{"compound": "MnPtAs", "space_group": "P42/mmc", "method": "DFT-PBEsol", "volume of the unit cell (6 atoms) [Å³]": 105.9, "volume per atom [Å³]": 17.66}
{"compound": "Ti4Ru3Cu", "space_group": "Fmmm", "method": "PET-OMat-S (machine-learned potential)", "volume of the unit cell (64 atoms) [Å³]": 934.5}